compound  space group  theory  remark  300 K conductivity-to-relaxation-time ratio (undoped) [×10¹⁸ per Ω m s]  600 K conductivity-to-relaxation-time ratio (undoped) [×10¹⁸ per Ω m s]  900 K conductivity-to-relaxation-time ratio (undoped) [×10¹⁸ per Ω m s]
monoclinic ScSeS  C2/m  r2SCAN + SOC  The undoped crystal's own electrons and holes change the coefficient by 10 μV/K or more up to 10¹⁹ per cm³ at 600 K and up to 10²⁰ at 900 K, and the second set's often at heavier doping and lower temperature too. Those values hang on the gap, and on giving electrons and holes the same relaxation time. r2SCAN usually makes a gap too narrow. HSE06 gives these bands a gap of 0.89 eV  0.0025  0.24  1.5